{"formula": "Fe4MgO36P12", "sg": "P1", "xc": "r2SCAN+U", "stiffness coefficient c56 [GPa]": 0.6}
{"formula": "BPSe4", "sg": "I-4", "xc": "r²SCAN", "stiffness coefficient c16 [GPa]": -0.6}
{"formula": "LaYGa", "sg": "Pnma", "xc": "r²SCAN", "stiffness coefficient c11 [GPa]": 88.3, "stiffness coefficient c12 [GPa]": 29.4, "stiffness coefficient c13 [GPa]": 36.0, "stiffness coefficient c22 [GPa]": 74.8, "stiffness coefficient c23 [GPa]": 46.9, "stiffness coefficient c33 [GPa]": 68.1}
{"formula": "B6Nb2Y", "sg": "P6/mmm", "xc": "r²SCAN", "stiffness coefficient c11 [GPa]": 546, "stiffness coefficient c12 [GPa]": 69.2, "stiffness coefficient c13 [GPa]": 152, "stiffness coefficient c33 [GPa]": 385, "stiffness coefficient c44 [GPa]": 222}
{"formula": "Th(C2O4)2·4H2O", "sg": "C2/c", "xc": "r2SCAN+rVV10", "stiffness coefficient c44 [GPa]": 12.0, "stiffness coefficient c55 [GPa]": 35.9, "stiffness coefficient c66 [GPa]": 13.0, "stiffness coefficient c15 [GPa]": 7.5, "stiffness coefficient c25 [GPa]": -3.6, "stiffness coefficient c35 [GPa]": 11.2}
{"formula": "Al5Co4Zn", "sg": "P4/mmm", "xc": "r²SCAN", "stiffness coefficient c11 [GPa]": 242, "stiffness coefficient c12 [GPa]": 114, "stiffness coefficient c13 [GPa]": 111, "stiffness coefficient c33 [GPa]": 222, "stiffness coefficient c44 [GPa]": 129, "stiffness coefficient c66 [GPa]": 139}
{"formula": "BaCuSb", "sg": "I4_1md", "xc": "r2SCAN+rVV10", "stiffness coefficient c11 [GPa]": 92.6, "stiffness coefficient c12 [GPa]": 25.8, "stiffness coefficient c13 [GPa]": 28.9, "stiffness coefficient c33 [GPa]": 109, "stiffness coefficient c44 [GPa]": 30.0, "stiffness coefficient c66 [GPa]": 29.7}
{"formula": "Ag3F3O3Se", "sg": "R3", "xc": "r²SCAN", "stiffness coefficient c15 [GPa]": -3.8}
{"formula": "Mn3Se2S2", "sg": "P-1", "xc": "r²SCAN", "stiffness coefficient c44 [GPa]": 28.2, "stiffness coefficient c55 [GPa]": 24.5, "stiffness coefficient c66 [GPa]": 30.0, "stiffness coefficient c14 [GPa]": -4.3, "stiffness coefficient c15 [GPa]": 13.7, "stiffness coefficient c16 [GPa]": -13.5}
{"formula": "BaHfNiS3", "sg": "Cmcm", "xc": "r²SCAN", "stiffness coefficient c44 [GPa]": 32.1, "stiffness coefficient c55 [GPa]": 35.6, "stiffness coefficient c66 [GPa]": 47.7}
{"formula": "CoGe2Pr", "sg": "Cmcm", "xc": "r²SCAN", "stiffness coefficient c44 [GPa]": 63.5, "stiffness coefficient c55 [GPa]": 49.2, "stiffness coefficient c66 [GPa]": 59.8}
{"formula": "Cu2NaO2", "sg": "Pnma", "xc": "r²SCAN", "stiffness coefficient c44 [GPa]": 23.5, "stiffness coefficient c55 [GPa]": 23.3, "stiffness coefficient c66 [GPa]": 53.1}
{"formula": "Zr10Ge7", "sg": "P-31m", "xc": "r²SCAN", "stiffness coefficient c11 [GPa]": 254, "stiffness coefficient c12 [GPa]": 81.6, "stiffness coefficient c13 [GPa]": 69.2, "stiffness coefficient c33 [GPa]": 225, "stiffness coefficient c44 [GPa]": 69.1, "stiffness coefficient c15 [GPa]": 14.5}
{"formula": "AlCu2PdSc4", "sg": "R-3m", "xc": "r²SCAN", "stiffness coefficient c11 [GPa]": 154, "stiffness coefficient c12 [GPa]": 77.4, "stiffness coefficient c13 [GPa]": 59.0, "stiffness coefficient c33 [GPa]": 170, "stiffness coefficient c44 [GPa]": 41.0, "stiffness coefficient c14 [GPa]": -13.1}
{"formula": "C4H8Br2CdO4Pb2", "sg": "P-1", "xc": "r2SCAN+rVV10", "stiffness coefficient c45 [GPa]": 3.3, "stiffness coefficient c46 [GPa]": 1.4, "stiffness coefficient c56 [GPa]": 0.5}
{"formula": "SrLaMgRuO6", "sg": "Pc", "xc": "r2SCAN and HSE06", "stiffness coefficient c46 [GPa]": -1.7}